Calculations on Pd8Zn3P2 (Cmmm) with r²SCAN yield an Im ε_inter at ħω = 0.5 eV of 49, an Im ε_inter at ħω = 0.75 eV of 46, an Im ε_inter at ħω = 1 eV of 46, an Im ε_inter at ħω = 1.25 eV of 35, an Im ε_inter at ħω = 1.5 eV of 28 and an Im ε_inter at ħω = 2 eV of 18.